DFT results

* calcite-type iron carbonate: SevenNet-l3i5 (machine-learned potential) unit-cell volume (hexagonal axes) 305.5 Å³, number of formula units Z 6
* Ni3Zn3Ge4 (Im-3m): r2SCAN meta-GGA unit-cell volume (Z = 4) 583.6 Å³
* La3Y12Sc intermetallic (#123): r2SCAN meta-GGA unit-cell volume (Z = 1) 542.6 Å³
* dipotassium oxide (#62): DFT-LDA unit-cell volume 217.1 Å³, number of atoms in the cell 12
* half-Heusler SnPtHf: r2SCAN0 unit-cell volume (12 atoms) 252.1 Å³
* GaAl2P2As (#156): DFT (PBEsol) unit-cell volume (Z = 1) 126.8 Å³
* CdZn5O6 (P3m1): PET-OMAD-S (machine-learned potential) unit-cell volume 149.4 Å³, number of formula units Z 1
* VCo5Pt2 (Pmmm): r2SCAN meta-GGA unit-cell volume (Z = 1) 99.04 Å³, volume per atom 12.38 Å³
* SiGe7 (P-43m): CHGNet 0.3.0 (machine-learned potential) unit-cell volume (8 atoms) 187.4 Å³, volume per atom 23.43 Å³
* Ru5Cu3 (P-6m2): r2SCAN meta-GGA unit-cell volume (8 atoms) 103.8 Å³
* TiTaVAl5 intermetallic (#123): r2SCAN meta-GGA unit-cell volume 123.8 Å³, number of atoms in the cell 8
* Hf3VCo4 intermetallic (#123): N12 unit-cell volume (8 atoms) 114.2 Å³
* YAuO2 (yttrium gold oxide) (#166): r2SCAN+rVV10 unit-cell volume (hexagonal axes) 195.7 Å³, number of formula units Z 3
* Sr2Pt2Al3 intermetallic (#12): PET-OMat-S (machine-learned potential) unit-cell volume (14 atoms) 313.7 Å³
* TiNi (P4/nmm): PET-OMat-S (machine-learned potential) unit-cell volume 54.32 Å³, number of formula units Z 2, volume per atom 13.58 Å³
* Rb4Mn3F10 (rubidium manganese fluoride) (#139): r2SCAN+U unit-cell volume 554.2 Å³, number of atoms in the cell 34